Simulation summary

## Ca2BiSbO6 in R-3
r²SCAN results
cell volume V (hexagonal axes, Z = 3): 423.9 Å³

## Cu2Pd3O8 in P-1
r2SCAN+U results
cell volume V (13 atoms): 158.9 Å³
volume per atom: 12.22 Å³

## TeAsBr in C2/m
PET-OMat-S+D3(BJ) (machine-learned potential) results
cell volume V: 336.6 Å³
number of formula units Z: 4

## KAs2 in C2/m
r2SCAN+rVV10 results
cell volume V: 340.9 Å³
number of atoms in the cell: 12

## Li2RuNbO6 in R-3
r²SCAN results
cell volume V (hexagonal axes, Z = 6): 648.6 Å³
volume per atom: 10.81 Å³

## C4H18N2O9P2Zn in P-1
r2SCAN+rVV10 results
cell volume V: 612.7 Å³
number of atoms in the cell: 72
volume per atom: 8.510 Å³

## Ag2CuPS4 in Fmm2
HSE results
cell volume V (32 atoms): 653.0 Å³

## SnBrCl in Cmmm
GGA-PBEsol results
cell volume V (12 atoms): 397.3 Å³

## Ga4TeSe2S in R3m
PBE+D3(BJ) results
cell volume V (hexagonal axes): 595.6 Å³
number of formula units Z: 3

## TiMoN in Cmmm
PET-OMat-S (machine-learned potential) results
cell volume V (12 atoms): 147.8 Å³

## K2PdSe10 in Pbam
PBE+D3 results
cell volume V (Z = 4): 1461 Å³

## Pb4SeTeS2 in Cmmm
r²SCAN results
cell volume V: 472.5 Å³
number of formula units Z: 2
volume per atom: 29.53 Å³

## HfSiO4 in F-43m
GGA-PBE results
remark: doubtful
cell volume V: 560.4 Å³
number of atoms in the cell: 24
volume per atom: 23.35 Å³

## Ta2TiC3 in P-3m1
GGA-PBEsol results
cell volume V (6 atoms): 63.69 Å³

## K7Ti7SbTe13 in R3
r²SCAN results
cell volume V (hexagonal axes, 84 atoms): 2545 Å³
volume per atom: 30.30 Å³

## LiRhS2 in P-3m1
rMS-RPBEl results
cell volume V (4 atoms): 63.95 Å³
volume per atom: 15.99 Å³